Ag1 Cu1 In8 Ni2 in P422, No. 89 by DFT-HSE06 => theoretical band gap 0.00 eV
NaFePO4 in Pnma by r²SCAN+U => energy above hull 0.0 meV/atom, density 3.72 g/cm³ [expt.: density 3.66 g/cm³ (maricite)]
Cu3 Nb1 S2 Se2 in Cmm2, No. 35, Ti atom occupying a Nb lattice site (Ti_Nb) by r²SCAN with HSE06 band edges => unpaired electrons (charge 0) 1, unpaired electrons (charge -1) 0.00
ordered HgSe0.6Te0.4 in Imm2, No. 44 by DFT-r2SCAN => energy of formation -0.22 eV per atom
Ag1 Ba2 Cu1 F2 Se2 in P-4m2, No. 115 by DFT-r2SCAN => electrons per atom (filled shells, Ag 4d) 9.8, band centre from the valence band top (filled shells, Ag 4d) -4.00 eV, electrons per atom (filled shells, Ba 5p) 6.0, band centre from the valence band top (filled shells, Ba 5p) -12.81 eV, electrons per atom (filled shells, Cu 3d) 9.9, band centre from the valence band top (filled shells, Cu 3d) -1.41 eV
Ag1 Au1 Ba2 in Pmc21, No. 26 by DFT-r2SCAN => states at the Fermi level per eV per atom of its element (Ba 5d) 0.83, states at the Fermi level per eV per atom of its element (Ag 4d) 0.023, states at the Fermi level per eV per atom of its element (Au 5d) 0.035
PtS2 on Mo0.75W0.25Se2 by r²SCAN+rVV10 => binding energy 16.23 meV/Å², spacing 3.428 Å, interface dipole 0.105 eV
Cs1 Pu1 Te3 Zn1 in Cmcm, No. 63 by r²SCAN+rVV10 shifted to the HSE06 gap => theoretical onset above band gap 0.38 eV, onset of direct absorption at 10 per μm 2.23 eV, direct absorption at 589 nm 1.8 per μm, efficiency of an ideal solar cell 0.5 μm thick by direct absorption 17.9 %
Ti7GaN2 in Fm-3m by DFT-HSE06 (remark: without LO-TO splitting) => top optical phonon 650 cm⁻¹
Mn8 Rh1(1 0 0) in I4/mmm, No. 139 by DFT-r2SCAN => surface energy 1.76 J/m²
Ca1 Cu1 Zn11 in C2/m, No. 12 by DFT-r2SCAN => states at the Fermi level 0.33 per eV per atom
As2 Ba4 Se1 in Fd-3m, No. 227 by r²SCAN+rVV10 => volume 45.2 Å³ per atom
amorphous Si62Sc22Al11Ta5 oxide by a learned potential => density 2.821 g/cm³, number density 70.335 atoms/nm³, mean coordination of the cations 4.401
Gd1 Ni1 Zn1 in P-62m, No. 189 by DFT-r2SCAN => field gradient Vzz (Gd) 4.36 ×10²¹ V/m², field gradient's asymmetry (Gd) 0.10, quadrupole coupling size (Gd) 134 MHz, highest NQR line (Gd) 67.1 MHz, field gradient Vzz (Zn) 1.74 ×10²¹ V/m², field gradient's asymmetry (Zn) 0.92
WTe2(001) [Pmn21] on a Sr2Sn(101) [Pnma] substrate by r²SCAN+rVV10 (remark: this method failed a lab check: work of separation) => work of separation 1.05 J/m²
Ba1 F6 Sr1 Ti1 in P4/nmm, No. 129 by r²SCAN+U => energy of formation -3.78 eV per atom
Al6 Be1 O10 in P21/c, No. 14 by DFT (LDA) => lattice constant a 8.855 Å, lattice constant b 13.718 Å, lattice constant c 9.486 Å, cell angle β 90.03 degrees
Sr3RhIn3Sn2 in P-62m by DFT-r2SCAN => absorption of a small sphere in water (400 to 700 nm) 17 μm²/μm³, absorption of a small sphere in water (700 to 1350 nm) 5.1 μm²/μm³
Ba6Ni5O15 in R32 by r²SCAN+U => energy of formation -1.98 eV per atom
Ga2 Ge2 Se5 in R3m, No. 160 by rVV10 => lowest optical phonon at the zone centre (negative if imaginary) -52.67 cm⁻¹
KC3H3O3 bilayer by r²SCAN+rVV10 (remark: this method failed a lab check: normal stiffness) => normal stiffness 30.6 GPa/nm
Bi2 Ca1 O6 Pd1 in R3, No. 146 by DFT-r2SCAN => electrons per atom (filled shells, O 2p) 5.0, band centre from the valence band top (filled shells, O 2p) -2.93 eV
Ba2 O32 Ta15 in R-3, No. 148 by DFT-r2SCAN => bulk modulus 146 GPa
In1 Na1 O8 Pd6 in Pm-3, No. 200 by DFT-r2SCAN => nearest neighbours (Pd–O) 2.03 Å, nearest neighbours (In–O) 2.35 Å, nearest neighbours (Na–O) 2.62 Å